DFT results

Q: What does DFT-r2SCAN give for LaZr4N6 (#63)?
A: The daylight through a 10 nm film is 81 %, the width of hyperbolic range is 0.31 eV and the mean interband ε2 from 800 to 2500 nm is 8.9.

Q: What does r²SCAN with HSE06 band edges give for F on O's site in Rb2Bi2(SeO3)3F2 (Cm) (site 2a at 0.94 0 0.42, in the growth that favours it most) (remark: further charges may be stable)?
A: The formation energy with Fermi level at valence band top (charge +1) is -1.28 eV, the formation energy with Fermi level at valence band top (charge 0) is 1.00 eV and the formation energy with Fermi level at valence band top (charge -1) is 3.63 eV.

Q: What does r²SCAN+U+rVV10 shifted to the HSE06 gap give for CsMnPuI6 (#149)?
A: The refractive index at 589 nm (across c) is 1.88 and the refractive index at 589 nm (along c) is 1.84.

Task: estimate the r²SCAN with HSE06 band edges result for B on Al's site in α-Al2O3 (R-3c) (in the growth that favours it most).
Answer: formation energy with Fermi level at valence band top (charge 0) 2.17 eV, formation energy with Fermi level at valence band top (charge -1) 9.20 eV and formation energy with Fermi level at valence band top (charge -2) 16.37 eV

Task: estimate the PBE0 result for an Y-for-Hf substitution adjacent to a N-for-O substitution in monoclinic HfO2 (#14) (remark: the host may rearrange around N_O–Y_Hf(+2)).
Answer: transition level above valence band (+3/+2) 1.90 eV

Q: What does DFT-HSE06 give for Mn6O7F5 (P1)?
A: The calculated least direct gap is 1.45 eV.

Q: What does DFT-r2SCAN give for Ca6In2O (#225) (remark: metallic, and in good metals electrons carry most of the heat)?
A: The bulk over shear modulus is 2.85, the longitudinal sound speed is 4.06 km/s, the transverse sound speed is 1.98 km/s, the mean sound speed is 2.23 km/s, the Debye temperature is 220 K and the minimum lattice thermal conductivity is 0.49 W/(m K).

Task: estimate the DFT-r2SCAN result for CaNi6In6 (Immm).
Answer: states at the Fermi level 0.59 per eV per atom

Task: estimate the r²SCAN+U result for K2NaPuBr6 (#14).
Answer: energy above hull 15 meV/atom and density 4.01 g/cm³

Task: estimate the DFT (LDA) result for Ba2SrO3 (#71).
Answer: volume 19.0 Å³ per atom

Task: estimate the Boltzmann equation in r²SCAN+rVV10 result for Al10Si2O19 (#6).
Answer: share of the lattice thermal conductivity that is tunnelling between modes at 300 K by the Boltzmann equation in r2SCAN 3.90 %, ratio of the best direction's lattice thermal conductivity to the worst's at 300 K by the Boltzmann equation in r2SCAN 4.96, lattice thermal conductivity in its worst direction at 300 K by the Boltzmann equation in r2SCAN 6.79 W/(m K), mean width of the phonons, as a share of their frequency, at 300 K by the Boltzmann equation in r2SCAN 0.85 %, mean lattice thermal conductivity at 300 K by the Boltzmann equation in r2SCAN 16.11 W/(m K) and mean lattice thermal conductivity in r2SCAN with dispersion forces at 300 K in grains of 20 nm 7.14 W/(m K)

Task: estimate the DFT-r2SCAN result for Nb2BP (#194).
Answer: mean Bader charge (Nb) 1.40 e, mean Bader charge (B) -1.58 e and mean Bader charge (P) -1.23 e

Q: What does r²SCAN with HSE06 band edges give for a Pm-for-Ga substitution in ordered Ga0.875Al0.125P (#216) (24g (0.0, 0.25, 0.25), in the defect's most favourable growth limit) (remark: further charges may be stable)?
A: The formation energy with Fermi level at valence band top (charge 0) is 2.71 eV and the formation energy with Fermi level at valence band top (charge -1) is 5.18 eV.

Task: estimate the r²SCAN+rVV10 result for Ti2VSiP5 (Pmmn).
Answer: calculated band gap 0.00 eV

Task: estimate the rVV10 result for HfMo2Se5Te (#8).
Answer: energy of formation -0.64 eV per atom

Q: What does r²SCAN+U shifted to the HSE06 gap give for Ca2LaUO6 (#7)?
A: The refractive index at 589 nm (at 18° from c) is 1.97, the refractive index at 589 nm (along b) is 2.00 and the refractive index at 589 nm (at 16° from a) is 2.02.